Simulation summary

With PBEsol, we obtain for C4 Nb3 Ta1 (Pm-3m) (remark: without LO-TO splitting) a top zone-centre optical mode of 603 1/cm.